1. manganese(IV) selenite (Mn(SeO$_3$)$_2$) in P2$_1$/c, (001) face, top layer a half-occupied layer of Mn, then O, from the bulk band edges: r2SCAN+U E$_{vac}$ − E$_{VBM}$ 8.2 eV
2. lead sulfide (PbS) in Cmcm, (111) face, top layer PbS, then PbS, from the bulk band edges: hybrid DFT (HSE06) E$_{vac}$ − E$_{VBM}$ 5.1 eV; vs experiment: PbS (Fm-3m): surface ionisation energy 5 eV (photoemission threshold)
3. weberite-type La$_3$TaO$_7$ in Cmcm, (001) face, top layer 2 O, then LaTa, from the bulk band edges: DFT (r2SCAN) E$_{vac}$ − E$_{VBM}$ 6.1 eV
4. AgSiTeO6 in C2/c, (001) surface, ending in half a plane of Ag over 3 O, from the bulk band edges: hybrid DFT (HSE06) E$_{vac}$ − E$_{VBM}$ 8.1 eV
5. CdZnTe$_2$ in P-4m2, (100) face, top layer CdTe, then ZnTe, from the bulk band edges: r2SCAN+rVV10 E$_{vac}$ − E$_{VBM}$ 5.3 eV
6. La₂ZnIrO₆(001) in P2₁/c, terminated by 2 O over ZnIr, from the bulk band edges: DFT (r2SCAN) E$_{vac}$ − E$_{VBM}$ 4.8 eV
7. Sn$_7$GeO$_{16}$ in Immm, (110) face, top layer 4 O, then 4 Sn, from the bulk band edges: hybrid DFT (HSE06) E$_{vac}$ − E$_{VBM}$ 9.3 eV
8. Cd4S3Te in R3m, (11-20) surface, 4.2 Å film: DFT-PBEsol E$_{vac}$ − E$_{VBM}$ 5.8 eV
9. Ge4Te3S in P2/c, (010) surface, ending in Te over Te and 2 Ge, from the bulk band edges: r2SCAN+rVV10 E$_{vac}$ − E$_{VBM}$ 4.4 eV
10. ErSF in P4/nmm, (101) face, top layer S, then F, from the bulk band edges: hybrid DFT (HSE06) (remark: 4f levels left out) E$_{vac}$ − E$_{VBM}$ 7.0 eV
11. Pr2Be2GeO7 in P-421m, (101) surface, ending in Pr over 2 O, from the bulk band edges: DFT (r2SCAN) (remark: 4f levels left out) E$_{vac}$ − E$_{VBM}$ 6.1 eV
12. Ag$_2$ZnGeTe$_4$ in I-4, (001) face, top layer a half-occupied layer of AgZn, then 2 Te, from the bulk band edges: r2SCAN+rVV10 E$_{vac}$ − E$_{VBM}$ 4.3 eV